r2SCAN run on ScRh5Ga4 (P4/mmm, #123) finished: field gradient Vzz (Sc) = 1.25 ×10²¹ V/m², field gradient's asymmetry (Sc) = 0.00, quadrupole coupling size (Sc) = 6.65 MHz, highest NQR line (Sc) = 1.43 MHz
r2SCAN run on AgZn4Ga (C2/m, #12) finished: elastic constant (C11) = 60.3 GPa, elastic constant (C12) = 65.1 GPa, elastic constant (C13) = 61.3 GPa, elastic constant (C22) = 154 GPa, elastic constant (C23) = 75.6 GPa, elastic constant (C33) = 155 GPa
TASK run on Fe3Pt (Pm-3n, #223), neutral Pt vacancy, 32-atom cell finished: density of states within about 0.4 eV of the Fermi level = 0.586 states/eV per atom, spin polarisation near the Fermi level = -56.95 %, net spin moment of the cell = 76.06 μB, largest spin moment on one atom = 3.138 μB
r2SCAN run on LaB12H12 (P31c, #159) finished: mean Bader charge (La) = 1.73 e, mean Bader charge (B) = 0.49 e, mean Bader charge (H) = -0.63 e
r2SCAN shifted to the HSE06 gap run on CsAu(NH3) (C2/c, #15) finished: refractive index at long wavelengths = 2.42, electronic permittivity = 5.85, refractive index at 589 nm = 2.90, birefringence at long wavelengths = 0.143, birefringence at 589 nm = 0.384, onset of direct absorption at 1 per μm = 1.51 eV
r2SCAN run on GdZn3As3 (P63/mmc) finished: Curie Weiss temperature = -11 K
r2SCAN run on L21 Pd2MnAl finished: gain of a spin spiral over the lowest collinear order = 0.0 meV per magnetic atom, twist of the spin spiral = 0 ° per nm, angle from collinear of the spiral's nearest spins that turn = 0.00 °
r2SCAN run on Ni5SiB (P4/mmm, #123) finished: reflectance (450 nm) = 58 %, reflectance (550 nm) = 61 %, reflectance (633 nm) = 61 %, reflectance (650 nm) = 62 %
PBEsol run on Zr9Mo4O3 (P63/mmc) finished: bulk modulus = 170 GPa
r2SCAN run on Ca2IrCu3Sn4 (P-4m2, #115) finished: interband ε2 (0.5 eV) = 45, interband ε2 (0.75 eV) = 44, interband ε2 (1 eV) = 38, interband ε2 (1.25 eV) = 33, interband ε2 (1.5 eV) = 21, interband ε2 (2 eV) = 9.6
r2SCAN run on Ti6NiSb2 (P-62m) finished: net moment = 0.0 μB/atom
r2SCAN run on NbVGeC (P-3m1, #164) finished: field gradient's asymmetry (Ge) = 0.00, quadrupole coupling size (Ge) = 74.8 MHz, highest NQR line (Ge) = 12.5 MHz
r2SCAN run on ZnAlMoS4 (Imm2, #44) finished: energy of formation = -1.0 eV/atom
r2SCAN+U run on NiIr2O6 (P321, #150) finished: states at the Fermi level = 0.45 per eV per atom
r2SCAN run on Rb2Ba2IrO6 (C2/m, #12) finished: energy above hull = 56 meV/atom, cohesive energy = 4.51 eV/atom, density = 5.38 g/cm³, formation energy with spin-orbit coupling = -1.817 eV/atom
r2SCAN run on FeNiSi (Pnma, #62) (remark: metallic, and in good metals electrons carry most of the heat) finished: bulk over shear modulus = 2.03, longitudinal sound speed = 6.43 km/s, transverse sound speed = 3.51 km/s, mean sound speed = 3.91 km/s, Debye temperature = 518 K, minimum lattice thermal conductivity = 1.5 W/(m K)
r2SCAN run on BaPt2SbAs (P2_1/m, #11) finished: volume = 23 Å³/atom
r2SCAN run on Ca2PdAg (P4/mmm, #123) finished: resistivity times mean free path along worst axis = 15.2 ×10⁻¹⁶ Ω m²
r2SCAN run on Bi4Ir2O11 (P-1) finished: mean on site force constant (Bi) = 166 N/m, mean on site force constant (Ir) = 625 N/m, mean on site force constant (O) = 181 N/m
r2SCAN run on PdPtAl (Pnma, #62) finished: quadrupole coupling size (Al) = 6.27 MHz, highest NQR line (Al) = 1.88 MHz
HSE06 run on TlPb2Br5 (I4/mcm, #140) finished: theoretical least direct gap = 3.77 eV, theoretical band gap with spin-orbit coupling = 3.12 eV, theoretical least direct gap with spin-orbit coupling = 3.26 eV
r2SCAN+U run on MnSc2VO6 (P1, #1) finished: electron mass (at 21° from c) = 12 m_e, electron mass (at 23° from [1−10]) = 25 m_e, electron mass (at 10° from [11−1]) = 41 m_e
r2SCAN shifted to the HSE06 gap run on Mg6Ge2Si (Immm, #71) finished: theoretical onset above band gap = 1.56 eV, onset of direct absorption at 10 per μm = 2.44 eV, direct absorption at 589 nm = 1.3 per μm, efficiency of an ideal solar cell 0.5 μm thick by direct absorption = 3.3 %
r2SCAN run on ScCu4Zn4 (I4/mmm, #139) finished: absorption of a small sphere in water (400 to 700 nm) = 18 μm²/μm³, absorption of a small sphere in water (700 to 1350 nm) = 3.6 μm²/μm³
r2SCAN+rVV10 run on BiHfTe (R-3m) finished: width of hyperbolic range = 0.10 eV, mean interband ε2 from 800 to 2500 nm = 21
r2SCAN+U run on La2CoSnO6 (C2/m, #12) finished: mean Bader basin volume (La) = 18.2 Å³, mean Bader basin volume (Co) = 8.9 Å³, mean Bader basin volume (Sn) = 9.5 Å³, mean Bader basin volume (O) = 12.7 Å³
r2SCAN run on Sr3Bi2O8 (R-3m, #166), on the lattice of Sr3V2O8 finished: theoretical band gap = 1.8 eV
r2SCAN+rVV10 run on Ba2SrYS4 (P2/m, #10) finished: unscreened plasma energy of free electrons = 3.31 eV, least unscreened plasma energy over polarisations = 3.13 eV, lowest plasmon = 1.51 eV, interband onset = 0.73 eV, width of clear window above plasmon = 2.01 eV, sunlight absorbed by an opaque piece = 67 %
r2SCAN run on NaCrSeS (R3m), at 600 K finished: median speed (heat carriers along the best direction) = 2.1 km/s, median lifetime (heat carriers along the best direction) = 3.3 ps
r2SCAN+rVV10 run on Cu2(OH)3Cl (P21/m), at 300 K finished: frequency below which heat is carried in 100 nm grains (50%) = 75 cm-1, frequency below which heat is carried in 100 nm grains (90%) = 205 cm-1
r2SCAN run on CsAg(NO3)2 (C2/m, #12) finished: gap slope with pressure = 5.5 meV/GPa, theoretical gap slope with log volume = -0.11 eV, theoretical least direct gap slope with log volume = -0.08 eV, hydrostatic bulk modulus = 20.6 GPa
r2SCAN+rVV10 run on C2H5Cd2N5O8S2 (P-1, #2) finished: electron density of states mass = 0.66 m_e, effective density of conduction states at 300 K = 1.3e+19 per cm³, distance to the next conduction band = 1.39 eV, hole mass = 4.2 m_e, hole density of states mass = 5.6 m_e, effective density of valence states at 300 K = 3.3e+20 per cm³